First-principles data

Task: estimate the r²SCAN+rVV10 result for orthorhombic CaAu2SiTe4 in I222, no. 23.
Answer: formation energy per atom -0.45 eV/atom

Q: What does r2SCAN meta-GGA give for monoclinic Mg2PtSi2 in C2/m, no. 12?
A: The formation energy per atom is -0.53 eV/atom.

Q: What does HSE06 hybrid DFT give for tetragonal TiV3 in P4/nmm, no. 129?
A: The formation energy per atom is 0.05 eV/atom.

Task: estimate the DFT (PBEsol) result for tetragonal LaRuGe in P4/nmm, no. 129.
Answer: formation energy per atom -0.69 eV/atom

Task: estimate the r2SCAN meta-GGA result for orthorhombic ordered Ba2.5Sr1.5Ir in Ibam, no. 72.
Answer: formation energy per atom -0.13 eV/atom

Q: What does r2SCAN meta-GGA give for monoclinic CsNa3Hg in P2_1/m, no. 11?
A: The formation energy per atom is -0.11 eV/atom.

Q: What does r2SCAN meta-GGA give for orthorhombic RbPSe6 in Pca2_1, no. 29?
A: The formation energy per atom is -0.42 eV/atom.

Task: estimate the DFT (PBEsol) result for TaGaSeCl4 in C2.
Answer: formation energy per atom -1.02 eV/atom

Q: What does r2SCAN meta-GGA give for monoclinic Co2Ge3 in C2/c, no. 15?
A: The formation energy per atom is 0.02 eV/atom.

Task: estimate the SCAN result for Th3P4-type Nd3Te4.
Answer: formation energy per atom -1.58 eV/atom

Q: What does HSE06 hybrid DFT give for Ba4Ag3AuAs2P2 in Imm2 (remark: doubtful: it includes the strain energy of another functional's geometry)?
A: The formation energy per atom is -0.91 eV/atom.

Q: What does r2SCAN meta-GGA give for tetragonal Tb2Pd2In in P4/mbm, no. 127?
A: The formation energy per atom is -0.95 eV/atom.

Q: What does r²SCAN+SOC give for CsHS3 in P21?
A: The formation energy per atom is -0.58 eV/atom.

Task: estimate the optPBE-vdW result for trigonal CaLaZnCu in P3m1, no. 156.
Answer: formation energy per atom -0.16 eV/atom

Q: What does DFT (PBEsol) give for orthorhombic TiMnV4Mo2 in Pmmm, no. 47 (periodic 1/1 multilayer)?
A: The formation energy per atom is -0.08 eV/atom.

Q: What does r²SCAN+rVV10 give for monoclinic Na2BiNpSe4 in P2/m, no. 10?
A: The formation energy per atom is -1.29 eV/atom.

Task: estimate the r2SCAN meta-GGA result for monoclinic IrPd2Bi4 in C2/m, no. 12.
Answer: formation energy per atom -0.14 eV/atom

Q: What does r2SCAN meta-GGA give for rhombohedral BaSr2Mg2Ga2 in R-3m, no. 166?
A: The formation energy per atom is -0.27 eV/atom.

Task: estimate the r2SCAN meta-GGA result for rhombohedral MgTi6Pd12 in R-3, no. 148.
Answer: formation energy per atom -0.56 eV/atom

Task: estimate the r2SCAN meta-GGA result for hexagonal Ru7B3 in P6_3mc, no. 186.
Answer: formation energy per atom -0.14 eV/atom

Q: What does OFR2 give for tetragonal Cs2ZrClBr5 in I4mm, no. 107?
A: The formation energy per atom is -2.00 eV/atom.

Q: What does vdW-DF-cx give for rhombohedral YGe3O6H3 in R3m, no. 160 (remark: doubtful: it includes the strain energy of another functional's geometry)?
A: The formation energy per atom is -1.46 eV/atom.

Task: estimate the LAK result for FeB-type hafnium monosilicide.
Answer: formation energy per atom -0.78 eV/atom
Experiment gives it a formation enthalpy of -34 kcal/mol (298 K, listed as formation energy).

Q: What does RPA@r²SCAN give for B2 cadmium oxide?
A: The formation energy per atom is -0.84 eV/atom.
When CdO (monteponite, Fm-3m) is measured, the formation enthalpy is -258.35 kJ/mol.